Task: estimate the r2SCAN+rVV10 result for ZrTaLaOx glass (Zr:Ta:La = 63:20:17) (remark: a learned potential made the glass).
Answer: harmonic heat capacity (100 K) 0.159 J/(g K), harmonic heat capacity (150 K) 0.241 J/(g K), harmonic heat capacity (200 K) 0.305 J/(g K), harmonic heat capacity (250 K) 0.351 J/(g K), harmonic heat capacity (300 K) 0.385 J/(g K) and harmonic heat capacity (400 K) 0.428 J/(g K)

Task: estimate the r2SCAN+rVV10 result for Ag–Sb–Se glass (5 at.% Ag, 39 at.% Sb and 56 at.% Se) (remark: a learned potential made the glass).
Answer: harmonic heat capacity (500 K) 0.254 J/(g K) and harmonic heat capacity (600 K) 0.255 J/(g K)

Q: What does r2SCAN+rVV10 give for amorphous As42Ge13Te25Se20 (remark: a learned potential made the glass)?
A: The harmonic heat capacity (500 K) is 0.277 J/(g K) and the harmonic heat capacity (600 K) is 0.278 J/(g K).

Task: estimate the r2SCAN+rVV10 result for amorphous Zr65Ba19Ti16 oxide (remark: a learned potential made the glass).
Answer: harmonic heat capacity (500 K) 0.518 J/(g K) and harmonic heat capacity (600 K) 0.534 J/(g K)

Task: estimate the r2SCAN+rVV10 result for amorphous Ti48Lu40Zr12 oxide (remark: a learned potential made the glass).
Answer: harmonic heat capacity (500 K) 0.470 J/(g K) and harmonic heat capacity (600 K) 0.486 J/(g K)

Q: What does r2SCAN+rVV10 give for SiB glass (atomic ratio Si:B = 42:58, ρ = 2.279 g/cm³) (remark: a learned potential made the glass)?
A: The harmonic heat capacity (500 K) is 1.15 J/(g K) and the harmonic heat capacity (600 K) is 1.21 J/(g K).

Q: What does r2SCAN+rVV10 give for silicon phosphorus oxide glass (P/(Si+P) = 0.21) (remark: a learned potential made the glass)?
A: The harmonic heat capacity (100 K) is 0.262 J/(g K), the harmonic heat capacity (150 K) is 0.410 J/(g K), the harmonic heat capacity (200 K) is 0.536 J/(g K), the harmonic heat capacity (250 K) is 0.641 J/(g K), the harmonic heat capacity (300 K) is 0.731 J/(g K) and the harmonic heat capacity (400 K) is 0.868 J/(g K).

Task: estimate the r2SCAN+rVV10 result for Si-B-O-N glass (cation ratio Si:B = 57:43, N/(N+O) = 0.17) (remark: a learned potential made the glass).
Answer: harmonic heat capacity (500 K) 1.06 J/(g K) and harmonic heat capacity (600 K) 1.14 J/(g K)